DFT results

Q: What does r²SCAN give for Na3LiBe2H8 (space group P-3m1)?
A: The average Bader charge of Na is 0.87 e, the average Bader charge of Li is 0.88 e, the average Bader charge of Be is 1.61 e and the average Bader charge of H is -0.84 e.

Task: estimate the v2-sregTM result for ZnGePAs (space group R3m).
Answer: DOS near EF (about ±0.2 eV) 0.055 states/eV per atom

Q: What does r²SCAN give for WNiP (space group P-62m)?
A: The bulk modulus B is 272 GPa.

Q: What does r2SCAN with spin–orbit coupling give for BaZn2Hf2O7 (space group I4/mmm)?
A: The r2SCAN band gap with spin-orbit coupling is 3.55 eV.

Q: What does r2SCAN+rVV10 give for LaMg5Sb4 (space group P-3m1)?
A: The mean La Bader volume is 25.5 Å^3, the mean Mg Bader volume is 7.6 Å^3 and the mean Sb Bader volume is 52.7 Å^3.

Q: What does r²SCAN give for Ca2PtH4 (space group Pmmn)?
A: The binding energy per atom relative to free atoms (SOC included) is 3.36 eV per atom.

Task: estimate the r2SCAN+rVV10 with HSE06 band edges result for zirconium monotelluride (10-11) on tribarium silicate (112) (remark: this method failed a lab check: a barrier's change between two metals on one substrate).
Answer: Schottky barrier height for electrons 3.06 eV and Schottky barrier height for holes 1.88 eV

Q: What does r2SCAN+U give for RbNa2MoF6 (space group Pnnm)?
A: The n-type DOS effective mass is 0.39 m0, the CB effective density of states at room temperature is 6.1e+18 per cm³, the separation between the lowest conduction band and the next one of the same spin is 1.11 eV, the E_CBM(opposite spin) − E_CBM is 0.09 eV, the effective mass of a hole (m*h) is 20 m0 and the valence-band density-of-states effective mass is 12 m0.

Task: estimate the r2SCAN+rVV10 result for MgSn4Te5 (space group R-3m).
Answer: average Mg vibrational frequency ωav 157 cm^-1, average Sn vibrational frequency ωav 74 cm^-1 and average Te vibrational frequency ωav 85 cm^-1

Q: What does r²SCAN give for AuCu2SbS4 (space group I-42m) (ε = +2% along [001], all other strain components zero) (remark: without LO-TO splitting)?
A: The maximum zone-center phonon frequency (no LO-TO splitting) is 308 cm^-1.

Q: What does r²SCAN give for AlB2 (space group P6/mmm) (at 300 K)?
A: The frequency at 50% cumulative lattice thermal conductivity is 261 cm^-1 and the frequency at 90% cumulative lattice thermal conductivity is 575 cm^-1.

Q: What does r²SCAN give for In2GaTe2Se (space group P-3m1) (-1.5% isotropic strain within the (11-20) plane)?
A: The perpendicular strain ε⊥ along the (11-20) normal is 1.526 %.

Task: estimate the PBEsol result for Cu5Si (space group P-62m).
Answer: mean atomic volume 11.5 Å³/atom

Task: estimate the r2SCAN and r2SCAN+rVV10 result for WMoSe4 (space group Cmm2) (remark: signs depend on the cell's orientation).
Answer: ionic contribution to the electro-optic coefficient r23 0.10 pm/V, ionic contribution to the electro-optic coefficient r13 -0.11 pm/V, ionic contribution to the electro-optic coefficient r51 -0.10 pm/V, ionic contribution to the electro-optic coefficient r33 0.14 pm/V and ionic contribution to the electro-optic coefficient r42 0.01 pm/V

Q: What does r²SCAN give for Mg2Cd3TeS4 (space group I-4m2) (remark: signs depend on the cell's orientation)?
A: The nonlinear optical coefficient d31 is -9.75 pm/V.

Q: What does r2SCAN+SOC give for TaIrGe (space group P-43m)?
A: The mean atomic volume is 18.7 Å³/atom.

Q: What does Ziman's formula (on r2SCAN's electron-phonon coupling, with PBEsol's spin-orbit correction) give for ScHfB4 (space group P6/mmm) (spin-orbit: if heavy)?
A: The r2SCAN phonon-limited temperature coefficient of resistivity α at room temperature with any correction for spin-orbit coupling is 0.541 % per K.

Measurements on MnO (phase not stated) find an ordered moment of 4.58 μB (for Mn, type-II antiferromagnetic phase).
Q: What does HSE06 give for MnO (space group R-3m)?
A: The largest atomic magnetic moment is 4.24 μB, the saturation magnetic polarisation Js is 0.00 T and the energy by which FM order is favored over the best competing order is -109 meV per magnetic atom.

Task: estimate the HSE06 result for an arsenic atom occupying an aluminum site (As_{Al}) in amorphous O0.6La0.2Al0.2 (site-averaged) (remark: this method failed its lab check; a learned potential made the glass).
Answer: effective U for charge state +1 -1.62 eV and effective U for charge state 0 2.80 eV

Task: estimate the r²SCAN result for RbLaPtO3 (space group C2/m).
Answer: electron occupation of the 5d subshell per platinum atom 8.3, occupied Pt 5d band centre relative to the VBM -2.86 eV, electron occupation of the 2p subshell per oxygen atom 4.9 and occupied O 2p band centre relative to the VBM -3.55 eV

Task: estimate the r2SCAN with HSE06 band edges result for an iron atom occupying a barium lattice site (Fe_{Ba}) in Ba2NH (space group R-3m) (in the growth regime where the defect forms most readily) (remark: further charges may be stable).
Answer: defect formation energy at the valence band maximum (q = +1) 0.07 eV

Q: What does r2SCAN+rVV10 give for C10H17ON (space group P1)?
A: The N quadrupolar coupling constant CQ (absolute value) is 3.57 MHz and the highest ν_NQR(N) is 2.70 MHz.

Q: What does MACE-MPA-0 (machine-learned potential) give for Pt2CdAl (space group P4/mmm)?
A: The mean atomic volume is 16.1 Å³/atom.

Q: What does r²SCAN give for MoCoP (space group Pnma)?
A: The calculated E_gap is 0.00 eV.